Simulation summary

When Cu2MgSiTeSe3 (space group Cm) is calculated with r2SCAN, the second-order elastic constant C$_{44}$ is 34.5 GPa, the second-order elastic constant C$_{55}$ is 34.5 GPa, the second-order elastic constant C$_{66}$ is 15.9 GPa, the second-order elastic constant C$_{15}$ is 1.3 GPa, the second-order elastic constant C$_{25}$ is -0.4 GPa and the second-order elastic constant C$_{35}$ is 1.2 GPa.
We ran r2SCAN on tetragonal MnPd$_4$Cu$_3$ (space group P4/mmm, No. 123) and found that its second-order elastic constant C$_{11}$ is 269 GPa, its second-order elastic constant C$_{12}$ is 67.7 GPa, its second-order elastic constant C$_{13}$ is 152 GPa, its second-order elastic constant C$_{33}$ is 187 GPa, its second-order elastic constant C$_{44}$ is 99.1 GPa and its second-order elastic constant C$_{66}$ is 17.7 GPa.
When Zr2NbAl (space group Cmcm) is calculated with r2SCAN, the second-order elastic constant C$_{11}$ is 165 GPa, the second-order elastic constant C$_{12}$ is 90.8 GPa, the second-order elastic constant C$_{13}$ is 90.3 GPa, the second-order elastic constant C$_{22}$ is 194 GPa, the second-order elastic constant C$_{23}$ is 74.2 GPa and the second-order elastic constant C$_{33}$ is 192 GPa.
We ran r2SCAN on orthorhombic CrAs$_2$ (space group Pnnm, No. 58) and found that its second-order elastic constant C$_{44}$ is 44.4 GPa, its second-order elastic constant C$_{55}$ is 89.1 GPa and its second-order elastic constant C$_{66}$ is 85.1 GPa.
We ran r2SCAN on orthorhombic La$_3$Ni$_2$Ga$_2$ (space group Pbcm, No. 57) and found that its second-order elastic constant C$_{11}$ is 96.1 GPa, its second-order elastic constant C$_{12}$ is 47.1 GPa, its second-order elastic constant C$_{13}$ is 55.1 GPa, its second-order elastic constant C$_{22}$ is 104 GPa, its second-order elastic constant C$_{23}$ is 43.3 GPa and its second-order elastic constant C$_{33}$ is 99.4 GPa.
We ran r2SCAN on Zr3Co3Ga (space group Cmcm) and found that its second-order elastic constant C$_{44}$ is 54.2 GPa, its second-order elastic constant C$_{55}$ is 47.4 GPa and its second-order elastic constant C$_{66}$ is 57.2 GPa.
When cubic Ti$_2$MnIr (space group Fm$\bar{3}$m, No. 225) is calculated with r2SCAN, the second-order elastic constant C$_{11}$ is 432 GPa, the second-order elastic constant C$_{12}$ is 124 GPa and the second-order elastic constant C$_{44}$ is 93.0 GPa.
We ran r2SCAN on monoclinic LaCoGa (space group P2$_1$/c, No. 14) and found that its second-order elastic constant C$_{46}$ is -6.4 GPa.